compound & symmetry & case & theory & formation energy [eV] \\
\hline
Ir$_8$YLa$_3$ & R3m & neutral Va$_{\mathrm{Ir}}$, Wyckoff 3a, (x, y, z) = (0, 0, 0.81), Ir-rich chemical potentials & r²SCAN & 1.91 \\
NiMg$_6$O$_8$ & Fm$\bar{3}$m & neutral Va$_{\mathrm{Ni}}$, Ni-rich growth conditions & r2SCAN+U & 7.38 \\
C$_6$H$_8$CdCl$_2$N$_2$ & P2$_1$/m & neutral Va$_{\mathrm{H}}$, Wyck. 4f, frac. coords [0.46, 0.11, 0.15], H-rich regime & r2SCAN+rVV10 & 1.82 \\
CuAu-type IrNb & - & neutral Va$_{\mathrm{Nb}}$, Nb-rich growth conditions & r²SCAN & 2.54 \\
AlCr$_2$ScO$_6$ & R3 & neutral Sc$_{\mathrm{i}}$, relative to the pure elements, supercell of 40 atoms & r²SCAN & 2.68 \\
MnTl$_2$NaCl$_6$ & I4/m & neutral Tl$_{\mathrm{i}}$, relative to the pure elements, supercell of 30 atoms & PET-OMat-S (machine-learned potential) & -0.35 \\
Th8Tc3Te4S & R-3m & neutral Te vacancy, site 9e at 0.5 0 0, Te-rich & r2SCAN+rVV10 & 3.69 \\
Sr10Bi4O3 & I4/mmm & neutral Sr vacancy (site 2 of 4), 34-atom cell, from the pure elements & PBEsol & -0.49 \\